DFT results

the nickel rhodium tantalum oxide NiRhTaO6 (space group P42nm, tetragonal) was studied in r2SCAN+U, where its formation energy per atom equals -1.8 eV/atom.

the lithium cobalt tungsten oxide Li2CoW2O8 (space group P-1, triclinic) was studied in r2SCAN+U, where its hull distance equals 0.0 meV atom⁻¹ and its density equals 6.95 g/cm3.

the neodymium monotelluride (100)/samarium(0001) interface, fit 2 was studied in r2SCAN+rVV10, where its ideal work of separation equals 1.51 J/m2, its minimum interfacial distance equals 3.25 angstrom and its contact potential across the interface equals -0.413 eV.

Within r2SCAN+rVV10, the indium gallium aluminum telluride InGa2AlTe4 (space group P3m1, trigonal) is found to have an elastic shear modulus of 16 GPa and an E-modulus of 39 GPa.

rutile SnO2 (space group P42/mnm) was studied in BEEF-vdW, where its compression modulus equals 166 GPa. As measured, it has a bulk modulus of 200 GPa (cassiterite, isothermal).

Within DFT-r2SCAN, Nb4AuGeC2 (space group P-6m2, hexagonal) is found to have an abs. cross section per particle volume (small sphere in water, 400–700 nm) of 13 μm²/μm³ and an abs. cross section per particle volume (small sphere in water, 700–1350 nm) of 4.2 μm²/μm³.

Within DFT-HSE06, the rubidium potassium gold bromide Rb4KAu2Br3 (space group P4/mmm, tetragonal) is found to have a calculated Eg (direct) of 2.01 eV and a calculated band gap with SOC of 0.75 eV.

Within the RPA on formation and cohesion (on r2SCAN's orbitals), ordered Hf0.5Ti0.5Ge2 (space group Amm2, orthorhombic) is found to have an E_coh (RPA) of 4.81 eV/atom.

The (10-1) surface of BaSr5O6 (space group C2/m) (ending in BaSr5O6 over BaSr5O6, from the bulk band edges) was studied in DFT-HSE06, where its CBM depth below vacuum equals 0.0 eV.

Within DFT-r2SCAN, intermetallic Sr2AgIn4Ga3 (space group P-4m2, tetragonal) is found to have a L* value of 83, an a* value of 1, a yellowness (b*) of 2 and a colour coordinate C* (CIELAB) of 2.

the zinc gallium hafnium sulfide ZnGa2HfS6 (space group C2/m, monoclinic) was studied in DFT-r2SCAN, where its density equals 4.29 g/cm3, its decomposition energy (negative if stable) equals 24 meV atom⁻¹ and its cohesive energy equals 4.27 eV/atom.

NpHI2 (space group Cm, monoclinic) was studied in r2SCAN+rVV10, where its H-site Vzz equals -0.39 ×10²¹ V/m², its quadrupole asymmetry parameter for hydrogen equals 0.06, its modulus of the hydrogen nuclear quadrupole coupling e²Qq/h equals 0.027 MHz and its highest H NQR frequency equals 0.021 MHz.